Calculations on the Mg<sub>Ir</sub> defect in A15 IrCr<sub>3</sub> (with 25% magnesium) with r2SCAN (remark: doubtful) yield a mean distance from the doped site to its 12 nearest neighbours of 2.637 Å. Calculations on Cs<sub>3</sub>AsO<sub>3</sub>S in P2<sub>1</sub>/m with r²SCAN+rVV10 yield a mean Bader charge (Cs) of 0.84 e, a mean Bader charge (As) of 2.39 e, a mean Bader charge (O) of -1.30 e and a mean Bader charge (S) of -1.03 e. With r2SCAN, we obtain for cesium uranium vanadium oxide (CsUVO<sub>6</sub>) in P2<sub>1</sub>/c an elastic constant (C11) of 37.1 GPa, an elastic constant (C12) of 26.2 GPa, an elastic constant (C13) of 22.2 GPa, an elastic constant (C22) of 105 GPa, an elastic constant (C23) of 45.1 GPa and an elastic constant (C33) of 101 GPa. With r2SCAN, we obtain for a (111)-oriented surface of plutonium germanide (PuGe<sub>3</sub>) in Pm-3m (4.8 Å slab) (remark: not the ground state) a magnetic moment of 1.39 μB per atom. Calculations on Cu3Au-type Rh<sub>3</sub>Hf with r²SCAN0 yield a Debye temperature of 444 K. Measurements on it find a Debye temperature of 400 K (Cu3Au type, calorimetric, annealed 3 h at 1700 °C, low-temperature specific heat). With r2SCAN, we obtain for calcium lanthanum ruthenium carbide (CaLa<sub>2</sub>RuC<sub>4</sub>) in C2/m a nearest neighbours (C–C) of 1.32 Å, a nearest neighbours (Ru–C) of 1.99 Å, a nearest neighbours (La–C) of 2.59 Å and a nearest neighbours (Ca–C) of 2.73 Å. With a fit to the RPA's screening (on r²SCAN's bands), we obtain for RhBO<sub>3</sub> in R-3c an inverse range of the screening of 1.49 Å⁻¹. With r²SCAN+rVV10, we obtain for TmNdH<sub>2</sub>Br<sub>4</sub> in P-6m2 (remark: 4f levels left out) a computed band gap of 3.80 eV.